First-principles data

[DFT (PBEsol)] Sc2AlN3 (Immm), +1.2% strain applied along the [010] axis: energy relative to the unstrained cell = 1.329 meV/atom, uniaxial stress, positive in tension = 3.571 GPa